DFT results

We ran r2SCAN+rVV10 on PdAl2F8 [C2/m] and found that its unit cell volume is 279.2 Å³ and its number of atoms in the cell is 22. We ran r2SCAN on ScZr5 [Cm] and found that its conventional cell volume is 282.7 Å³ and its number of atoms in the cell is 12. When Ag2CrNiO4 [C2/c] is calculated with PBE+U, the unit cell volume is 393.0 Å³ and the number of atoms in the cell is 32. We ran PET-OMat-S (machine-learned potential) on Ta4W5 [P-3m1] and found that its unit-cell volume is 152.8 Å³, its number of atoms in the cell is 9 and its volume per atom is 16.98 Å³. When Cs2BiF6 [Fm-3m] is calculated with r2SCAN, the unit cell volume is 808.1 Å³ and the number of formula units Z is 4. When ScHfZn4 [P4/mmm] is calculated with HSE06, the volume of the conventional unit cell (6 atoms) is 102.7 Å³. When CdHgSSe [P3m1] is calculated with PBEsol, the unit-cell volume is 107.5 Å³ and the number of formula units Z is 1. When Ag5NpS5 [C2/m] is calculated with r2SCAN, the unit-cell volume is 467.7 Å³, the number of atoms in the cell is 22 and the volume per atom is 21.26 Å³.